Formula  Space group  System  Functional  Result
TlCdTeBr  P3m1  -  r2SCAN+rVV10 shifted to the HSE06 gap  n(0) 2.51; high-frequency relative permittivity 6.30; index of refraction at 589 nm 2.81; birefringence Δn at long wavelengths 0.153; refractive-index anisotropy at 589 nm 0.280; threshold energy for direct absorption of 1 per micrometer 2.44 eV
LiGaGe-type lithium zinc antimonide  -  -  HSE06  computed smallest direct gap 1.06 eV
C16H8F4I2N4  P-1  -  r2SCAN+rVV10  convex hull distance ΔE_hull 399 meV per atom; atomization energy per atom 5.04 eV per atom; density ρ 2.36 g/cm³; DFT+SOC formation energy -0.111 eV per atom
(0001) NdZnSn surface  P6_3/mmc  a half layer of Nd termination above Sn  r2SCAN  direction-averaged surface stress (tensile positive) -0.3 N/m
half-Heusler TaIrGe  -  biaxially strained by +1% in the (110) plane  PET-MAD-S 1.6 (machine-learned potential)  E(ε) − E(0) 3.731 meV per atom; average in-plane normal stress (+ tensile, − compressive) 3.220 GPa
Rb4Y3PaS8  R-3m  -  r2SCAN+rVV10  magnetization M 0.10 Bohr magnetons per atom
(105) Ti5In4Ga surface  P4/mmm  -  r2SCAN  γ_surf 1.15 J/m2
CaMgZn4  F-43m  -  r2SCAN  principal EFG component Vzz at the Ca site 0.00 ×10²¹ V/m²; principal EFG component Vzz at the Mg site 0.00 ×10²¹ V/m²; principal EFG component Vzz at the Zn site -0.66 ×10²¹ V/m²; (Vxx − Vyy)/Vzz at the Zn site 0.00; Zn quadrupolar coupling constant CQ (absolute value) 1.96 MHz; highest Zn NQR frequency 0.588 MHz
Na2CuAlF7  Imma  -  r2SCAN shifted to the HSE06 gap  threshold energy for direct absorption of 1 per micrometer 4.53 eV; computed blueshift of the absorption onset from the bandgap 0.13 eV; threshold energy for direct absorption of 10 per micrometer 4.62 eV; direct-transition absorption coefficient α(589 nm) 0.00 per μm; ideal PCE at 0.5 μm absorber thickness (direct transitions only) 0.0 %
dihafnium silicide (Hf2Si)  I4/mcm  -  OFR2  average volume per atom 18.2 Å³ per atom
(001) Ba2IrCuAl4 surface  Amm2  a half layer of Ba termination above Ba, 2 Al and Ir and, on the other side, a half layer of Ba termination above 2 Al and Cu  r2SCAN  avg. surface energy γs 0.72 J/m2; isotropic part of the mean tensile surface stress 0.4 N/m
Zr4CoNiGe2Si2  Cm  -  HSE06  average DOS within approximately ±0.2 eV of the Fermi level 0.396 states/eV per atom
cubic pyrochlore calcium pyrotantalate  -  [110] axis strained by +1%, remaining dimensions unchanged  r2SCAN  electron band mass 0.71 m_e
Sc3ZrS4  P2/c  -  r2SCAN  average volume per atom 17.7 Å³ per atom
TiMnAu4  P4/mmm  -  r2SCAN  site-resolved magnetic moment (Ti) -0.72 Bohr magnetons; site-resolved magnetic moment (Mn) 4.20 Bohr magnetons
Nd3Rh3Si  C2/m  -  PBEsol  ωln 10.8 meV; London magnetic penetration depth of the defect-free crystal 100 nm; clean-limit coherence length 414 nm; λ⟨ω²⟩ 108 meV²